When ordered EuCd₀.₅Zn₀.₅ (P4/mmm) is calculated with r²SCAN, the intraband plasma frequency is 3.22 eV, the RMS Fermi velocity is 4.07 ×10⁵ m/s, the product of resistivity and mean free path is 20.5 ×10⁻¹⁶ Ω m², the smallest intraband plasma frequency is 3.19 eV, the largest intraband plasma frequency is 3.27 eV and the ρ0λ along the best axis is 17.4 ×10⁻¹⁶ Ω m².

When TiNiZn (Cmcm) is calculated with r²SCAN, the intraband plasma frequency is 2.95 eV, the RMS Fermi velocity is 2.95 ×10⁵ m/s, the product of resistivity and mean free path is 18.9 ×10⁻¹⁶ Ω m², the smallest intraband plasma frequency is 2.78 eV, the largest intraband plasma frequency is 3.08 eV and the ρ0λ along the best axis is 17.8 ×10⁻¹⁶ Ω m².

We ran r²SCAN on yttrium zirconium nitride (YZr₅N₆) (C2/m) and found that its intraband plasma frequency is 6.58 eV, its RMS Fermi velocity is 8.27 ×10⁵ m/s, its product of resistivity and mean free path is 9.91 ×10⁻¹⁶ Ω m², its smallest intraband plasma frequency is 6.21 eV, its largest intraband plasma frequency is 7.10 eV and its ρ0λ along the best axis is 8.70 ×10⁻¹⁶ Ω m².

When scandium vanadium ruthenium boride (ScV₂Ru₅B₂) (Cmmm) is calculated with r²SCAN, the intraband plasma frequency is 2.68 eV, the RMS Fermi velocity is 2.61 ×10⁵ m/s, the product of resistivity and mean free path is 19.3 ×10⁻¹⁶ Ω m², the smallest intraband plasma frequency is 1.89 eV, the largest intraband plasma frequency is 3.75 eV and the ρ0λ along the best axis is 10.0 ×10⁻¹⁶ Ω m².

When strontium gold gallium silicide (Sr₂Au₄GaSi₃) (P4̄m2) is calculated with r²SCAN, the intraband plasma frequency is 5.45 eV, the RMS Fermi velocity is 8.02 ×10⁵ m/s, the product of resistivity and mean free path is 13.5 ×10⁻¹⁶ Ω m², the smallest intraband plasma frequency is 4.83 eV, the largest intraband plasma frequency is 5.73 eV and the ρ0λ along the best axis is 12.1 ×10⁻¹⁶ Ω m².

We ran r²SCAN on the W-Cr-Mn compound W₂Cr₃Mn (R3̄m) and found that its intraband plasma frequency is 2.41 eV, its RMS Fermi velocity is 1.93 ×10⁵ m/s, its product of resistivity and mean free path is 17.9 ×10⁻¹⁶ Ω m², its smallest intraband plasma frequency is 2.36 eV, its largest intraband plasma frequency is 2.43 eV and its ρ0λ along the best axis is 17.9 ×10⁻¹⁶ Ω m².

We ran r²SCAN on ZrVCo (Imma) and found that its intraband plasma frequency is 3.54 eV, its RMS Fermi velocity is 2.85 ×10⁵ m/s, its product of resistivity and mean free path is 12.0 ×10⁻¹⁶ Ω m², its smallest intraband plasma frequency is 3.45 eV, its largest intraband plasma frequency is 3.63 eV and its ρ0λ along the best axis is 10.9 ×10⁻¹⁶ Ω m².

We ran r²SCAN on ScAuGa2 (Cmcm) and found that its intraband plasma frequency is 4.11 eV, its RMS Fermi velocity is 5.36 ×10⁵ m/s, its product of resistivity and mean free path is 17.6 ×10⁻¹⁶ Ω m², its smallest intraband plasma frequency is 3.82 eV, its largest intraband plasma frequency is 4.52 eV and its ρ0λ along the best axis is 13.9 ×10⁻¹⁶ Ω m².

We ran r²SCAN on the Co-Ni-Ir compound Co₅Ni₆Ir (Immm) and found that its intraband plasma frequency is 5.51 eV, its RMS Fermi velocity is 4.54 ×10⁵ m/s, its product of resistivity and mean free path is 8.82 ×10⁻¹⁶ Ω m², its smallest intraband plasma frequency is 5.40 eV, its largest intraband plasma frequency is 5.60 eV and its ρ0λ along the best axis is 8.49 ×10⁻¹⁶ Ω m².

When thallium copper tin bromide (Tl₃Cu₂SnBr₉) (P3̄m1) is calculated with r2SCAN+rVV10, the intraband plasma frequency is 1.73 eV, the RMS Fermi velocity is 3.89 ×10⁵ m/s, the product of resistivity and mean free path is 70.2 ×10⁻¹⁶ Ω m², the smallest intraband plasma frequency is 1.49 eV, the largest intraband plasma frequency is 1.84 eV and the ρ0λ along the best axis is 64.9 ×10⁻¹⁶ Ω m².

We ran r²SCAN on ZrHfCS (P3̄m1) and found that its intraband plasma frequency is 3.24 eV, its RMS Fermi velocity is 6.22 ×10⁵ m/s, its product of resistivity and mean free path is 30.9 ×10⁻¹⁶ Ω m², its smallest intraband plasma frequency is 2.39 eV, its largest intraband plasma frequency is 3.59 eV and its ρ0λ along the best axis is 25.6 ×10⁻¹⁶ Ω m².

We ran r²SCAN on the In-Ga-Sn compound InGa₂Sn (Cmcm) and found that its intraband plasma frequency is 7.37 eV, its RMS Fermi velocity is 10.7 ×10⁵ m/s, its product of resistivity and mean free path is 10.3 ×10⁻¹⁶ Ω m², its smallest intraband plasma frequency is 6.73 eV, its largest intraband plasma frequency is 8.17 eV and its ρ0λ along the best axis is 8.59 ×10⁻¹⁶ Ω m².